First-principles data

## SbAsP2 (Cm)
r2SCAN+rVV10 results
theoretical density: 4.59 g/cm^3
cohesive energy: 3.15 eV/atom

## Cs2Li2ZrSe4 (C222)
r2SCAN+rVV10 results
theoretical density: 4.06 g/cm^3
energy relative to the most stable decomposition products: 27 meV atom⁻¹
cohesive energy: 3.94 eV/atom

## PbAs2O6 (P-31m)
DFT-PBEsol results
theoretical density: 6.538 g/cm^3
average nearest-neighbor distance: 1.932 Å
unit-cell parameter a: 4.925 Å
unit-cell edge length c: 5.478 Å
average of the 6 shortest interatomic distances from the Pb site: 2.537 Å
experiment: density 6.42 g/cm³ (288 K), a = 4.87, c = 5.49 Å (PbSb2O6 type)

## ZrMg2Li (P4/mmm)
DFT (r2SCAN) results
theoretical density: 2.83 g/cm^3
DOS(EF): 0.521 per eV per atom

## Mg3SbN (Pm-3m)
r2SCAN+rVV10 results
theoretical density: 4.26 g/cm^3
energy relative to the most stable decomposition products: -57 meV atom⁻¹
cohesive energy: 3.39 eV/atom

## FeTlS2 (C2/m)
r2SCAN+rVV10 results
theoretical density: 5.75 g/cm^3
energy relative to the most stable decomposition products: -31 meV atom⁻¹
cohesive energy: 3.92 eV/atom
experiment: FeTlS2 (raguinite): density 6.4 g/cm³

## PdRhTi4 (Cmmm)
DFT (r2SCAN) results
theoretical density: 7.12 g/cm^3
energy relative to the most stable decomposition products: 14 meV atom⁻¹
cohesive energy: 5.26 eV/atom
DOS(EF): 0.64 per eV per atom

## zincblende magnesium monosulfide
DFT (r2SCAN) results
theoretical density: 2.06 g/cm^3
energy relative to the most stable decomposition products: 33 meV atom⁻¹
experiment: MgS (cubic, Fm-3m): density 2.68 g/cm³ (theoretical density)

## CsAg2AuTe2 (C2/c)
DFT (r2SCAN) results
theoretical density: 6.78 g/cm^3
energy relative to the most stable decomposition products: 23 meV atom⁻¹
cohesive energy: 2.86 eV/atom

## Zr3YCsN5 (P63mc)
r2SCAN+rVV10 results
theoretical density: 6.46 g/cm^3
energy relative to the most stable decomposition products: 36 meV atom⁻¹
cohesive energy: 6.42 eV/atom
DOS(EF): 0.13 per eV per atom

## Cr2Ag3F12 (P-3)
r2SCAN+U results
theoretical density: 3.10 g/cm^3

## A15 Nb3Os (Pm-3n)
DFT-PBEsol results
theoretical density: 11.67 g/cm^3
average nearest-neighbor distance: 2.631 Å
unit-cell parameter a: 5.111 Å
average of the 14 shortest interatomic distances from the Nb site: 2.970 Å
experiment: density 11.59 g/cm³, a = 5.136 Å (arc-melted, annealed and quenched)

## Cs2Ni(PO4)(OH) (Cc)
DFT (r2SCAN) results
theoretical density: 4.14 g/cm^3
energy relative to the most stable decomposition products: 57 meV atom⁻¹
cohesive energy: 4.51 eV/atom

## CuYLu2 (P4/mmm)
DFT-PBEsol results
theoretical density: 8.70 g/cm^3
DOS(EF): 1.26 per eV per atom

## PbMnTeO6 (P312)
r2SCAN+rVV10 results
theoretical density: 6.67 g/cm^3
energy relative to the most stable decomposition products: -32 meV atom⁻¹
cohesive energy: 4.47 eV/atom
experiment: PbMnTeO6 (kuranakhite, orthorhombic): density 6.66 g/cm³ (X-ray density)

## cubic perovskite MoBaO3 (Pm-3m)
r2SCAN+rVV10 results
theoretical density: 7.07 g/cm^3
energy relative to the most stable decomposition products: -45 meV atom⁻¹
cohesive energy: 6.07 eV/atom
DOS(EF): 0.30 per eV per atom
experiment: density 7.079 g/cm³ (perovskite type, X-ray cell volume)

## GeTa3Se6 (P6322), no spin
DFT (r2SCAN) results
theoretical density: 8.11 g/cm^3
cohesive energy: 5.08 eV/atom
DOS(EF): 0.31 per eV per atom

## Z-phase TaCrN (P4/nmm)
DFT (r2SCAN) results
theoretical density: 12.30 g/cm^3
energy relative to the most stable decomposition products: 83 meV atom⁻¹
cohesive energy: 6.23 eV/atom
DOS(EF): 0.30 per eV per atom

## Li2Si5O11 (C2)
DFT (r2SCAN) results
theoretical density: 2.24 g/cm^3
energy relative to the most stable decomposition products: 19 meV atom⁻¹
cohesive energy: 6.12 eV/atom

## NaLaTi2O6 (R3)
DFT (r2SCAN) results
theoretical density: 5.08 g/cm^3
cohesive energy: 6.46 eV/atom

## Ta3VTe2 (Pmma), no spin
r2SCAN+rVV10 results
theoretical density: 11.26 g/cm^3
cohesive energy: 6.01 eV/atom
DOS(EF): 0.841 per eV per atom

## indium tribromide (C2/m)
vdW-DF-cx results
theoretical density: 4.69 g/cm^3
energy relative to the most stable decomposition products: -169 meV atom⁻¹
experiment: density 4.74 g/cm³ (298 K)

## Ce2FeZn6 (Fm-3m)
DFT (r2SCAN) results
theoretical density: 7.02 g/cm^3
energy relative to the most stable decomposition products: 146 meV atom⁻¹
cohesive energy: 2.53 eV/atom
DOS(EF): 0.78 per eV per atom

## Ni2Ag3Li2F10 (I4/mmm)
r2SCAN+U results
theoretical density: 5.25 g/cm^3
energy relative to the most stable decomposition products: 82 meV atom⁻¹